First-principles data

tetragonal Cu3SiO4 (#121)
functional: G₀W₀@HSE06
G0W0/HSE06 lowest spin-allowed direct bandgap: 1.48 eV
energy separation between spin-up and spin-down conduction band minima from one-shot GW on HSE06: 0.00 eV
G₀W₀(HSE06) fundamental gap: 1.44 eV
VBM exchange splitting ΔE_ex (G₀W₀/HSE06): 0.00 eV

SnV3O8 (P1)
functional: G₀W₀@HSE06
G0W0/HSE06 lowest spin-allowed direct bandgap: 2.54 eV
energy separation between spin-up and spin-down conduction band minima from one-shot GW on HSE06: 0.29 eV
G₀W₀(HSE06) fundamental gap: 2.50 eV
VBM exchange splitting ΔE_ex (G₀W₀/HSE06): 1.55 eV